When a (010)-oriented surface of orthorhombic Y2Cu3 (space group Cmcm) is calculated with DFT (r2SCAN) (remark: on (010), C next to Y, H to Cu and Y), the barrier to splitting adsorbed CH4 in r2SCAN is 0.84 eV, the barrier to splitting gaseous CH4 in r2SCAN is 0.724 eV, the energy of CH4's fragments side by side in r2SCAN is -0.68 eV and the transition-state energy for splitting CH4 in r2SCAN is 0.72 eV.